AgZr<sub>3</sub> (space group I4/mmm) by PET-MAD-S 1.6 (machine-learned potential) => conventional cell volume (8 atoms) 169.8 Å³, volume per atom 21.22 Å³
MgCd<sub>2</sub>SnS<sub>4</sub> (space group P3m1) by r2SCAN => conventional cell volume 212.5 Å³, number of formula units Z 1, volume per atom 26.56 Å³
VSn (space group I4/mmm) by PET-MAD-S 1.6 (machine-learned potential) => conventional cell volume (Z = 4) 152.9 Å³, volume per atom 19.11 Å³
Cs<sub>2</sub>PbSnBr<sub>2</sub>Cl<sub>4</sub> (space group P2<sub>1</sub>/m) by r²SCAN+rVV10 => conventional cell volume 673.2 Å³, number of formula units Z 2
Cd<sub>3</sub>Sn<sub>2</sub>Se<sub>4</sub>Te (space group R3m) by PBEsol => conventional cell volume (hexagonal axes) 743.7 Å³, number of formula units Z 3
LiTi2S4 (space group Fd-3m) by GFN1-xTB (tight binding) => conventional cell volume 945.0 Å³, number of formula units Z 8
Ge<sub>2</sub>STe (space group Pm) by PET-OMat-S (machine-learned potential) => conventional cell volume 107.1 Å³, number of formula units Z 1, volume per atom 26.78 Å³
AlGaP<sub>2</sub> (space group R3m) by PW91 => conventional cell volume (hexagonal axes) 254.8 Å³, number of formula units Z 3
W<sub>2</sub>CuPt (space group P4/mmm) by HSE06 => conventional cell volume 58.09 Å³, number of formula units Z 1
AgCu<sub>2</sub>In (space group P4/mmm) by LDA => conventional cell volume (Z = 1) 58.70 Å³
SrAgIn (space group Imm2) by HSE12s => conventional cell volume 339.8 Å³, number of atoms in the cell 12
Y<sub>5</sub>N<sub>4</sub> (space group I4/m) by r2SCAN => conventional cell volume (18 atoms) 298.4 Å³
CsCl-type CoSi (space group Pm-3m) by revPBE => conventional cell volume (2 atoms) 22.10 Å³
W6Ta (space group P-1) by EAM (force field) => conventional cell volume (Z = 1) 112.7 Å³
BeThO3 (space group P21) by r²SCAN+rVV10 => conventional cell volume 124.3 Å³, number of atoms in the cell 10, volume per atom 12.43 Å³
cubic vacancy-ordered double perovskite Rb<sub>2</sub>SnI<sub>6</sub> by SevenNet-0 (machine-learned potential) => conventional cell volume 1635 Å³, number of formula units Z 4
Ta<sub>2</sub>CSi (space group R-3m) by r2SCAN => conventional cell volume (hexagonal axes, Z = 3) 168.4 Å³
SnGeO<sub>4</sub> (space group I-4) by r2SCAN => conventional cell volume 226.2 Å³, number of formula units Z 2
YSc<sub>2</sub>Al<sub>6</sub> (space group P6/mmm) by r²SCAN+SOC => conventional cell volume 173.0 Å³, number of formula units Z 1
Ba<sub>2</sub>Zn (space group Amm2) by MS-B86bl => conventional cell volume (Z = 2) 288.7 Å³
SnGe (space group P-3m1) by PBEsol => conventional cell volume 114.5 Å³, number of formula units Z 2
KCuMnS2 (space group Cccm) by r2SCAN => conventional cell volume (Z = 4) 406.4 Å³
Rb<sub>3</sub>AuSi<sub>4</sub> (space group Pmmn) by r2SCAN => conventional cell volume 512.0 Å³, number of atoms in the cell 16
Ni6AuHg (space group P-6m2) by PET-OMat-S (machine-learned potential) => conventional cell volume 102.9 Å³, number of formula units Z 1
GaAlNAs (space group Pmn2<sub>1</sub>) by HSE06 => conventional cell volume (8 atoms) 128.8 Å³, volume per atom 16.10 Å³
1T-TaSe<sub>2</sub> (space group P-3m1) by r²SCAN+rVV10 => conventional cell volume (3 atoms) 66.33 Å³, volume per atom 22.11 Å³
Si4GePd3 (space group R3) by r2SCAN => conventional cell volume (hexagonal axes) 366.1 Å³, number of formula units Z 3, volume per atom 15.25 Å³
Rb<sub>2</sub>AlU<sub>3</sub>O<sub>12</sub> (space group R-3m) by r2SCAN => conventional cell volume (hexagonal axes, 54 atoms) 924.5 Å³, volume per atom 17.12 Å³
hexagonal CdTe by LDA => conventional cell volume (4 atoms) 130.4 Å³, volume per atom 32.61 Å³
YInN<sub>2</sub> (space group P4/mmm) by RPBE => conventional cell volume (4 atoms) 57.96 Å³, volume per atom 14.49 Å³
Ir<sub>2</sub>Cu (space group P-3m1) by r2SCAN => conventional cell volume 40.44 Å³, number of atoms in the cell 3
In<sub>3</sub>AlP<sub>3</sub>As (space group Pmm2) by HSE06 => conventional cell volume 199.4 Å³, number of formula units Z 1